| formula | symmetry | case | method | remark | result |
|---|---|---|---|---|---|
| H8Zn3P2O12 | P2_1/c, #14 | - | PBEsol | - | arithmetic mean of the Voigt and Reuss shear moduli 35.50 GPa; Young's modulus (Voigt–Reuss–Hill average) 91.59 GPa; Poisson's ratio (Voigt–Reuss–Hill average) 0.290; aggregate compressional wave velocity VP 5.824 km s⁻¹; transverse elastic wave velocity in the polycrystal 3.166 km s⁻¹ |
| Ti2InPb | P4/mmm | - | r²SCAN | - | E_form -0.1 eV per atom |
| sodium hexachlorotitanate(IV) | P-3m1, #164 | temperature: 300 | r2SCAN+U+rVV10 | - | phonon thermal conductivity κph in the direction where it is highest, from the Boltzmann equation with r2SCAN+U at 300 K 0.96 W m-1 K-1; average κL at 300 K without isotope scattering (r2SCAN+U, phonon BTE) 0.95 W m-1 K-1; four-phonon contribution to the total scattering rate of heat-carrying phonons at 300 K (BTE, r2SCAN+U) 19.0 %; phonon mean free path at 50% cumulative lattice thermal conductivity at 300 K (BTE, r2SCAN+U) 9.0 nm; r2SCAN+U phonon thermal conductivity in the a direction at 300 K from Boltzmann transport theory 0.96 W m-1 K-1; lattice thermal conductivity along the b axis at 300 K (BTE, r2SCAN+U) 0.96 W m-1 K-1 |
| Ga0.633In0.367N | P6_3mc, #186 | random alloy | HSE06 | - | computed SOC-corrected band gap 1.98 eV; computed Eg bowing factor 1.29 eV |
| Bi2MgCaRa | Cmc2_1, #36 | - | r2SCAN+rVV10 | - | convex hull distance ΔE_hull 0.0 meV/atom; cohesive energy (E_coh) 3.13 eV per atom; D_calc 6.56 g/cc; formation enthalpy with spin-orbit coupling -0.945 eV per atom |
| Nb2Bi4O11 | P-1, #2 | - | r²SCAN | - | E_form -2.0 eV per atom |
| Ti2ScN2 | Immm, #71 | - | r²SCAN | - | minimum Ti–N interatomic distance 2.07 Å; minimum Sc–N interatomic distance 2.24 Å |
| SbSiTe3 | R-3, #148 | - | r²SCAN | - | D_calc 5.18 g/cc; energy above the convex hull of competing phases -22 meV/atom; cohesive energy (E_coh) 2.95 eV per atom |
| NiSiTe | Pca2_1, #29 | electrons | r2SCAN + SOC | The undoped crystal's own electrons and holes change the coefficient by 10 μV/K or more up to 10²⁰ per cm³ at 300 K, up to 10²¹ at 600 K and up to 10²¹ at 900 K, and the second set's often at heavier doping and lower temperature too. Those values, of which some even have their sign reversed, hang on the overlap, and on giving electrons and holes the same relaxation time. r2SCAN can close a real gap. HSE06 gives these bands no gap | 900 K Seebeck coefficient when doped to 1e+18 carriers per cubic centimeter 65 μV/K; 900 K Seebeck coefficient when doped to 1e+19 carriers per cubic centimeter 65 μV/K; 900 K Seebeck coefficient when doped to 1e+20 carriers per cubic centimeter 58 μV/K; 900 K Seebeck coefficient when doped to 1e+21 carriers per cubic centimeter -37 μV/K |
| Zn3CdSe3Te | Pmm2, #25 | - | PBEsol | - | V/N 25 A^3/atom |
| Nb3TiCa3N8 | R-3m, #166 | - | r²SCAN | - | E_form -1.4 eV per atom |
| Cr2Ac3LiO9 | C2, #5 | - | r2SCAN+U | - | avg. Bader charge (Li) 0.90 e; avg. Bader charge (Cr) 2.04 e; avg. Bader charge (Ac) 2.29 e; avg. Bader charge (O) -1.32 e |
| Li3VH2P2O9 | C2/m, #12 | - | r2SCAN+U shifted to the HSE06 gap | - | refractive index extrapolated to infinite wavelength 1.63; ε_inf 2.67; real part of the complex refractive index at 589 nm 1.65; zero-frequency electronic birefringence Δn(0) 0.035; birefringence at 589 nm 0.039; Abbe coefficient 47 |
| Ga6IrMg2 | P-3m1, #164 | - | r²SCAN | - | CIELAB lightness L* 82; a* -1; CIELAB b* 4; chroma (C*ab) 4 |
| HfPb2O4 | I4/mmm, #139 | - | HSE06 | - | computed E_gap 2.8 eV |
| La2SbSe5 | Pbam, #55 | - | r2SCAN+rVV10 | - | minimum Sb–Se interatomic distance 2.76 Å; minimum La–Se interatomic distance 3.01 Å |
| SnIrNi4 | C2/m, #12 | - | r²SCAN | - | free-carrier plasma frequency 3.41 eV; rms electron group velocity at EF 2.76 ×10⁵ m/s; ρ0 × λ 12.8 ×10⁻¹⁶ Ω m²; lowest Drude plasma frequency 2.77 eV; max. plasma freq. 3.71 eV; resistivity × MFP along the best axis 10.9 ×10⁻¹⁶ Ω m² |
| Sn3CuK(116) surface | I4mm, #107 | - | r²SCAN | - | specific surface energy 0.5 J m-2 |
| ScBiGeO5 | C2/c, #15 | - | r2SCAN shifted to the HSE06 gap + SOC | - | threshold energy for direct absorption of 1 per micrometer 3.66 eV; computed onset–gap separation (E_onset − E_gap) 0.26 eV; threshold energy for direct absorption of 10 per micrometer 3.98 eV; α at 589 nm (direct transitions only) 0.00 per μm; photovoltaic efficiency limit of a 0.5 μm film from direct optical transitions 0.8 % |
| Al3Ga4Th2 | Cmce, #64 | - | r²SCAN | - | computed E_gap 0.0 eV |
| V2NiSe6(40-3) surface | C2/m, #12 | non-spin-polarized | r²SCAN | - | specific surface energy 0.1 J m-2 |
| clinobarylite (Be2BaSi2O7) | - | N substitutional on O, on the 2a site, fractional coordinates 0, 0.78, 0.41 | r2SCAN with HSE06 band edges | - | (+3/+2) CTL below the CBM 7.32 eV; (0/-1) CTL above the VBM 2.76 eV; (0/-1) CTL below the CBM 4.88 eV |
| Bi4AgRh3Sr2 | P-4m2, #115 | - | r2SCAN+rVV10 | - | Bi 6p orbital occupancy per atom 3.6; Bi 6p-band center vs. EF (occupied states) -3.18 eV |
| GeS2 | P3121 | +1.5% biaxial strain in the (0001) plane, other dimensions held | CHGNet 0.3.0 (machine-learned potential) | - | min. optical phonon freq. at Γ (imag. as negative) 46.03 cm-1 |